1. Be2Cl8RbY (R-3, no. 148): r2SCAN+rVV10 mh (∥ ab) 4.5 m0
2. 83HfO2-9TiO2-8ZrO2 glass (mol%): r2SCAN+rVV10 (remark: a learned potential made the glass) mean Born charge of Hf 5.04 e, mean Born charge of O -2.51 e, mean Born charge of Ti 4.77 e, mean Born charge of Zr 5.20 e
3. CaSeO3 (P21): r2SCAN shifted to the HSE06 gap index of refraction at 35° to the a-axis for a wavelength of 589 nm 1.69, n(589 nm) at 15° from c 1.74, refractive index for 589 nm light polarised parallel to the b-axis 1.78
4. CuF6Na2Ni (P21/c, no. 14): HSE calculated direct gap Eg^dir 4.57 eV
5. BaW2O6 (C2/m): r2SCAN+U abs(m_spin) on W (SOC) 0.44 μB, net spin magnetisation including spin-orbit coupling 1.96 μB per formula unit
6. AlFe4Si2V (R-3m, no. 166): PET-OMat-S (machine-learned potential) lowest zone-center optical phonon frequency (negative if imaginary) 196.2 1/cm
7. Cr(PO4)F (C2/c): r2SCAN+U (remark: may be too low, without LO-TO splitting) phonon cut-off frequency ν_max 1088 1/cm
8. Mn2NbSn (Fm-3m, no. 225), j: 0.84, double counting: fixed, bands: r2scan, kelvin: 600: r2SCAN+DMFT at 600 K with J = 0.84 eV and a fixed double counting, paramagnetic DMFT gap in the paramagnetic phase 0.0 eV, max. long-lived local moment mz (DMFT, PM phase) 1.75 μB, largest DMFT instantaneous on-site magnetic moment (z component) 2.62 μB
9. ZnBe3O4 (I-42m): r²SCAN ν of the strongest IR band 588 1/cm, integrated IR intensity (strongest peak) 1887 km/mol, total infrared absorption intensity 6248 km/mol, highest polar LO phonon frequency 973 1/cm
10. Se3SiSn (P21/c, no. 14), phosphorus atom occupying a silicon lattice site: r2SCAN+rVV10 with HSE06 band edges (remark: further charges may be stable) (+1/-1) defect level above the top of the valence band 0.91 eV, (+1/-1) defect level below the bottom of the conduction band 1.30 eV
11. zinc-blende indium phosphide, pair made of a cadmium atom occupying an indium lattice site and a sulfur atom occupying a phosphorus lattice site: r²SCAN relative energy of the most stable configuration found at 4.9 Å separation (q = 0, closest pair set to zero) 0.28 eV
12. La4Bi4O3S8F (I-42m): r2SCAN+rVV10 width of the hyperbolic region 0.93 eV, avg. Im ε_inter for λ from 800 to 2500 nm 5.1
13. YZr3Co8 (R3m): r²SCAN elastic tensor component C11 252 GPa, elastic tensor component C12 107 GPa, elastic tensor component C13 94.7 GPa, elastic tensor component C33 257 GPa, elastic tensor component C44 61.8 GPa, elastic tensor component C14 -15.7 GPa
14. Al2Ni9Si (P4/mmm, no. 123), at 3 GPa: r²SCAN DOS near EF (about ±0.4 eV) 0.879 states/eV per atom
15. Cl6KMoSr (P-31c, no. 163): r2SCAN+U+rVV10 heat of formation -2.0 eV per atom
16. cubic NbC (100) on a cubic ZrN (100) substrate: r2SCAN+rVV10 interface separation energy 3.75 J/m², minimum atom–atom distance between film and substrate 2.23 angstrom, Φ(NbC) − Φ(ZrN) 1.60 eV
17. CuK4O2STl (P4/mmm, no. 123): r2SCAN+D3(BJ) (remark: doubtful: it includes the strain energy of another functional's geometry) heat of formation -1.1 eV per atom
18. Nb5Mo (P4/mmm): HSE calculated E_gap 0.0 eV
19. interface between TaB2 and InAlP2 (001): r²SCAN interface energy 0.98 J/m²
20. GeIn2S4 (Pnma, no. 62): HSE06 + SOC a-axis electrical conductivity per relaxation time σ/τ of the undoped material at 900 K 0.0014 ×10¹⁸ per Ω m s, undoped electrical conductivity over relaxation time along the b axis at 900 K 0.0026 ×10¹⁸ per Ω m s, undoped conductivity σ along lattice vector c divided by scattering time τ at 900 K 0.00087 ×10¹⁸ per Ω m s
21. Ni3Ti (R-3m, no. 166): r²SCAN heat of formation -0.5 eV per atom [experiment: Ni3Ti (P63/mmc): formation enthalpy -140.16 kJ/mol (298 K)]
22. O6PaRb2U (P4/mmm, no. 123): r²SCAN heat of formation -3.3 eV per atom
23. GaMgSnY (Pmmm, no. 47): r²SCAN bulk modulus B 61 GPa
24. amorphous Si89B11 oxynitride with 62% N: r²SCAN (remark: a learned potential made the glass) total dielectric constant (electronic + ionic) 6.657